{"compound": "Sn₂Si₂SO₇", "space_group": "Cm", "method": "MACE-MPA-0 (machine-learned potential)", "conventional cell volume (24 atoms) [Å³]": 320.5}
{"compound": "PuNaRbF₆", "space_group": "P-31c", "method": "r²SCAN", "conventional cell volume (Z = 2) [Å³]": 364.7}
{"compound": "Al₂NiTi", "space_group": "P4/mmm", "method": "LDA", "conventional cell volume (4 atoms) [Å³]": 53.38}
{"compound": "SnCrSeO₄", "space_group": "R-3m", "method": "r2SCAN+U+rVV10", "conventional cell volume (hexagonal axes) [Å³]": 541.0, "number of formula units Z": 6, "volume per atom [Å³]": 12.88}
{"compound": "Hf₂N₂O", "space_group": "I4/mmm", "method": "WC", "conventional cell volume (Z = 2) [Å³]": 171.0}
{"compound": "In", "space_group": "P6/mmm", "method": "TPSS", "conventional cell volume (1 atom) [Å³]": 26.99}
{"compound": "PbTlPO₄", "space_group": "Pnma", "method": "vdW-DF3-opt2", "conventional cell volume [Å³]": 438.2, "number of atoms in the cell": 28}
{"compound": "Bi₃Ce₂Li₆As", "space_group": "Cm", "method": "PET-OMat-S (machine-learned potential)", "conventional cell volume [Å³]": 546.1, "number of atoms in the cell": 24}
{"compound": "CsCrSe₂O₈", "space_group": "P-3", "method": "r²SCAN", "conventional cell volume (Z = 1) [Å³]": 196.1, "volume per atom [Å³]": 16.34}
{"compound": "anatase-type ZrO₂", "space_group": "I4₁/amd", "method": "r²SCAN", "conventional cell volume [Å³]": 172.3, "number of atoms in the cell": 12}
{"compound": "KBe2F5", "space_group": "C2", "method": "PET-OMAD-S+D3(BJ) (machine-learned potential)", "conventional cell volume (16 atoms) [Å³]": 203.6}
{"compound": "CsRbMgMnF6", "space_group": "Pmmm", "method": "PBEsol+U", "conventional cell volume (Z = 1) [Å³]": 148.3, "volume per atom [Å³]": 14.83}